Computed values

NbPtSe4 (P2/m) by GFN1-xTB (tight binding) => unit cell volume (Z = 1) 109.3 Å³
Pb3S2Se3Sn2 (R3m, #160) by r2SCAN meta-GGA => conventional cell volume (hexagonal axes) 823.9 Å³, number of atoms in the cell 30
η-Cu2In (P63/mmc) by MACE-MPA-0 (machine-learned potential) => volume of the conventional unit cell (6 atoms) 93.29 Å³
AuLi3Se2 (Ibam, #72) by HSE06 hybrid DFT => cell volume V 469.0 Å³, number of formula units Z 4, volume per atom 19.54 Å³
magnesium chromite (Fd-3m, #227) by MACE-MPA-0 (machine-learned potential) (remark: not the ground state) => volume of the unit cell (Z = 8) 607.9 Å³, volume per atom 10.85 Å³
cubic lead hafnium oxide by SevenNet-0 (machine-learned potential) => unit cell volume 71.79 Å³, number of formula units Z 1
CsNa2RbS2 (P4mm, #99) by SG4 => volume of the conventional unit cell 171.6 Å³, number of formula units Z 1
orthorhombic caesium lead bromide by DFT (PBEsol) => cell volume 734.4 Å³, number of formula units Z 4
BCRu2 (R-3m, #166) by DFT-LDA => volume of the conventional unit cell (hexagonal axes, Z = 3) 116.7 Å³
BaCu2Mg2 (I4/mmm, #139) by optB88-vdW => unit-cell volume 235.5 Å³, number of formula units Z 2
Be2Zn2TeS3 (Cm) by DFT (PBEsol) => unit cell volume 298.7 Å³, number of atoms in the cell 16
Au2CaSi2 (I4/mmm, #139) by optPBE-vdW => unit-cell volume (10 atoms) 195.2 Å³
ruthenia (Pa-3, #205) by r2SCAN meta-GGA => unit cell volume (12 atoms) 113.9 Å³
AuFr3I6 (Immm, #71) by r2SCAN+rVV10 => cell volume V 967.2 Å³, number of atoms in the cell 20
GaInSe3 (C2/m, #12) by DFT (PBEsol) => unit cell volume 488.4 Å³, number of formula units Z 4
Sr3GeO5 (P4/ncc) by HSE06 hybrid DFT => unit cell volume (36 atoms) 574.6 Å³
half-Heusler BiLiMg by r2SCAN+rVV10 => unit-cell volume 307.7 Å³, number of formula units Z 4, volume per atom 25.64 Å³
K2CN2 (C2/m) by SCAN+rVV10 => unit cell volume (Z = 2) 174.9 Å³
GeHf3O8 (P-4m2, #115) by DFT (PBE) => unit cell volume 134.6 Å³, number of formula units Z 1
Ba2BiCaNa3P2 (Amm2, #38) by r2SCAN+D4 => cell volume 516.3 Å³, number of formula units Z 2
Ga3AlP3As (P3m1) by DFT (PBEsol) => conventional cell volume 166.5 Å³, number of atoms in the cell 8, volume per atom 20.81 Å³
Co2Ge6Ni (P-3m1, #164) by DFT-LDA => unit cell volume (9 atoms) 129.0 Å³, volume per atom 14.34 Å³
Li3InCl6 (P1) by r2SCAN+rVV10 => volume of the conventional unit cell 396.4 Å³, number of formula units Z 2, volume per atom 19.82 Å³
AuCd2H2Ru (P4/mmm, #123) by r2SCAN meta-GGA => unit cell volume 76.98 Å³, number of formula units Z 1